1. Fe8Si (space group I4/mmm): DFT (r2SCAN) unit cell volume (Z = 2) 211.1 Å³
2. Ti4C3N (space group R-3m, #166): GFN1-xTB (tight binding) unit cell volume (hexagonal axes, Z = 3) 232.0 Å³, volume per atom 9.665 Å³
3. BaB2S4 (space group Cc, #9): r2SCAN+rVV10 unit cell volume 586.9 Å³, number of atoms in the cell 28
4. CdBe4Te5 (space group I-4m2): HSE06+D3 unit cell volume 468.6 Å³, number of atoms in the cell 20
5. Ta2CrMn2Co (space group C2/m, #12): vdW-DF2 unit cell volume (Z = 2) 166.4 Å³
6. Ti8C2N3 (space group C2/m, #12): DFT (r2SCAN) unit cell volume (26 atoms) 309.1 Å³
7. SrCd2O3 (space group Immm): DFT (r2SCAN) unit cell volume (12 atoms) 171.4 Å³, volume per atom 14.28 Å³
8. C11b molybdenum digermanide: hybrid DFT (HSE06) unit cell volume 89.03 Å³, number of atoms in the cell 6, volume per atom 14.84 Å³